Q: What does DFT-HSE06 give for strontium tin selenide (SrSnSe$_2$) (space group Cm)?
A: The cell volume is 240.0 Å³ and the number of formula units Z is 2.

Task: estimate the PET-OMat-S (machine-learned potential) result for scandium copper rhodium silicide (Sc$_2$Cu$_3$RhSi$_4$) (space group C222).
Answer: volume of the unit cell 299.3 Å³ and number of atoms in the cell 20